## Mg4SnBi [C2/c]
r2SCAN results
intensity reflection coefficient at 450 nm: 61 %
intensity reflection coefficient at 550 nm: 60 %
intensity reflection coefficient at 633 nm: 52 %
intensity reflection coefficient at 650 nm: 51 %

## Hf6NbZn5 intermetallic [Immm]
r2SCAN results
intensity reflection coefficient at 450 nm: 53 %
intensity reflection coefficient at 550 nm: 53 %
intensity reflection coefficient at 633 nm: 53 %
intensity reflection coefficient at 650 nm: 54 %

## Ca3Au2Bi3 intermetallic [Cmcm]
r²SCAN+rVV10 results
intensity reflection coefficient at 450 nm: 50 %
intensity reflection coefficient at 550 nm: 52 %
intensity reflection coefficient at 633 nm: 48 %
intensity reflection coefficient at 650 nm: 47 %

## YMg9Cu3 intermetallic [C2/m]
r2SCAN results
intensity reflection coefficient at 450 nm: 69 %
intensity reflection coefficient at 550 nm: 71 %
intensity reflection coefficient at 633 nm: 70 %
intensity reflection coefficient at 650 nm: 70 %

## In3Ga2Bi2 intermetallic [C2/m]
r²SCAN+rVV10 results
intensity reflection coefficient at 450 nm: 76 %
intensity reflection coefficient at 550 nm: 75 %
intensity reflection coefficient at 633 nm: 75 %
intensity reflection coefficient at 650 nm: 75 %

## Ti3Co2Ni intermetallic [P4/mmm]
r2SCAN results
intensity reflection coefficient at 450 nm: 52 %
intensity reflection coefficient at 550 nm: 45 %
intensity reflection coefficient at 633 nm: 42 %
intensity reflection coefficient at 650 nm: 42 %

## YbCu2Si2 (ytterbium copper silicide) [I4/mmm]
r2SCAN results
intensity reflection coefficient at 450 nm: 40 %
intensity reflection coefficient at 550 nm: 41 %
intensity reflection coefficient at 633 nm: 44 %
intensity reflection coefficient at 650 nm: 46 %

## Ca3In3Ga8 intermetallic [Immm]
r2SCAN results
intensity reflection coefficient at 450 nm: 66 %
intensity reflection coefficient at 550 nm: 65 %
intensity reflection coefficient at 633 nm: 65 %
intensity reflection coefficient at 650 nm: 65 %

## Ag3Zn5 [Cmmm]
r2SCAN results
intensity reflection coefficient at 450 nm: 75 %
intensity reflection coefficient at 550 nm: 76 %
intensity reflection coefficient at 633 nm: 78 %
intensity reflection coefficient at 650 nm: 78 %

## Co2RuIr2 [P-3m1]
r2SCAN results
intensity reflection coefficient at 450 nm: 72 %
intensity reflection coefficient at 550 nm: 73 %
intensity reflection coefficient at 633 nm: 74 %
intensity reflection coefficient at 650 nm: 74 %

## YSc2MgGa4 intermetallic [R-3m]
r2SCAN results
intensity reflection coefficient at 450 nm: 58 %
intensity reflection coefficient at 550 nm: 59 %
intensity reflection coefficient at 633 nm: 60 %
intensity reflection coefficient at 650 nm: 60 %

## KReCl6 (potassium rhenium chloride) [F-43m]
r²SCAN+rVV10 results
intensity reflection coefficient at 450 nm: 24 %
intensity reflection coefficient at 550 nm: 15 %
intensity reflection coefficient at 633 nm: 13 %
intensity reflection coefficient at 650 nm: 13 %

## SrMg2In9 [P4/mmm]
r2SCAN results
intensity reflection coefficient at 450 nm: 82 %
intensity reflection coefficient at 550 nm: 85 %
intensity reflection coefficient at 633 nm: 87 %
intensity reflection coefficient at 650 nm: 87 %

## Ni4Zn3 intermetallic [R-3]
r2SCAN results
intensity reflection coefficient at 450 nm: 47 %
intensity reflection coefficient at 550 nm: 59 %
intensity reflection coefficient at 633 nm: 63 %
intensity reflection coefficient at 650 nm: 63 %

## Pu3BiH3 (plutonium bismuth hydride) [Pm-3n]
r2SCAN results
intensity reflection coefficient at 450 nm: 33 %
intensity reflection coefficient at 550 nm: 29 %
intensity reflection coefficient at 633 nm: 31 %
intensity reflection coefficient at 650 nm: 32 %

## NbVNi2 intermetallic [P4/mmm]
r2SCAN results
intensity reflection coefficient at 450 nm: 53 %
intensity reflection coefficient at 550 nm: 57 %
intensity reflection coefficient at 633 nm: 61 %
intensity reflection coefficient at 650 nm: 63 %

## PtIn5 intermetallic [P2_1/m]
r2SCAN results
intensity reflection coefficient at 450 nm: 75 %
intensity reflection coefficient at 550 nm: 76 %
intensity reflection coefficient at 633 nm: 77 %
intensity reflection coefficient at 650 nm: 77 %

## Sc2Pd3Ag3 [P63/mmc]
r2SCAN results
intensity reflection coefficient at 450 nm: 55 %
intensity reflection coefficient at 550 nm: 59 %
intensity reflection coefficient at 633 nm: 57 %
intensity reflection coefficient at 650 nm: 57 %

## Ti4PdZn5 intermetallic [P4/mmm]
r2SCAN results
intensity reflection coefficient at 450 nm: 49 %
intensity reflection coefficient at 550 nm: 54 %
intensity reflection coefficient at 633 nm: 57 %
intensity reflection coefficient at 650 nm: 58 %

## YZn5Ga2 intermetallic [Immm]
r2SCAN results
intensity reflection coefficient at 450 nm: 61 %
intensity reflection coefficient at 550 nm: 59 %
intensity reflection coefficient at 633 nm: 59 %
intensity reflection coefficient at 650 nm: 59 %

## ErPdGa2 intermetallic [Cmcm]
r2SCAN results
intensity reflection coefficient at 450 nm: 48 %
intensity reflection coefficient at 550 nm: 53 %
intensity reflection coefficient at 633 nm: 54 %
intensity reflection coefficient at 650 nm: 54 %

## Zr6FeSi2 (zirconium iron silicide) [P-62m]
r2SCAN results
intensity reflection coefficient at 450 nm: 49 %
intensity reflection coefficient at 550 nm: 53 %
intensity reflection coefficient at 633 nm: 55 %
intensity reflection coefficient at 650 nm: 56 %

## Zr2IrGa2 intermetallic [P4/mbm]
r2SCAN results
intensity reflection coefficient at 450 nm: 50 %
intensity reflection coefficient at 550 nm: 47 %
intensity reflection coefficient at 633 nm: 47 %
intensity reflection coefficient at 650 nm: 48 %

## LiCa2Al [Fm-3m]
r2SCAN results
intensity reflection coefficient at 450 nm: 52 %
intensity reflection coefficient at 550 nm: 40 %
intensity reflection coefficient at 633 nm: 39 %
intensity reflection coefficient at 650 nm: 40 %

## Zr6RuIr intermetallic [I4/mmm]
r2SCAN results
intensity reflection coefficient at 450 nm: 55 %
intensity reflection coefficient at 550 nm: 58 %
intensity reflection coefficient at 633 nm: 58 %
intensity reflection coefficient at 650 nm: 58 %

## Hf5BN4 [I4/m]
r2SCAN results
intensity reflection coefficient at 450 nm: 26 %
intensity reflection coefficient at 550 nm: 37 %
intensity reflection coefficient at 633 nm: 64 %
intensity reflection coefficient at 650 nm: 68 %

## SrZn2Ge2 (strontium zinc germanide) [I4/mmm]
r2SCAN results
intensity reflection coefficient at 450 nm: 57 %
intensity reflection coefficient at 550 nm: 51 %
intensity reflection coefficient at 633 nm: 53 %
intensity reflection coefficient at 650 nm: 53 %

## YNiP (yttrium nickel phosphide) [P-6m2]
r2SCAN results
intensity reflection coefficient at 450 nm: 26 %
intensity reflection coefficient at 550 nm: 41 %
intensity reflection coefficient at 633 nm: 56 %
intensity reflection coefficient at 650 nm: 57 %

## Y5Rh2Sn intermetallic [I4/mcm]
r2SCAN results
intensity reflection coefficient at 450 nm: 49 %
intensity reflection coefficient at 550 nm: 49 %
intensity reflection coefficient at 633 nm: 53 %
intensity reflection coefficient at 650 nm: 54 %

## SrRh6SiAs3 [P-6m2]
r2SCAN results
intensity reflection coefficient at 450 nm: 54 %
intensity reflection coefficient at 550 nm: 51 %
intensity reflection coefficient at 633 nm: 53 %
intensity reflection coefficient at 650 nm: 54 %

## Mg16TaAl12 intermetallic [I-43m]
r2SCAN results
intensity reflection coefficient at 450 nm: 79 %
intensity reflection coefficient at 550 nm: 80 %
intensity reflection coefficient at 633 nm: 78 %
intensity reflection coefficient at 650 nm: 78 %

## IrNb4S8 [P63/mmc]
r2SCAN results
intensity reflection coefficient at 450 nm: 39 %
intensity reflection coefficient at 550 nm: 41 %
intensity reflection coefficient at 633 nm: 37 %
intensity reflection coefficient at 650 nm: 37 %